DFT results

compound; symmetry; functional; highest polar longitudinal frequency [cm-1]
CuVF6; P-1; r2SCAN and HSE06; 786
double perovskite Ba₂InSbO₆; -; r2SCAN; 715
monoclinic K₂ZrF₆; #15; r2SCAN; 565
cubic Mg₃₁NiO₃₂; #221; r2SCAN+U and HSE06; 718
orthorhombic Ba₂LaAlS₅; #36; r2SCAN and r2SCAN+rVV10; 504
spinel ZnSc₂O₄; -; r2SCAN; 674
trigonal CaCuMgF₆; #163; r2SCAN and HSE06; 558
Lu2MoO6; I-42m; r2SCAN; 987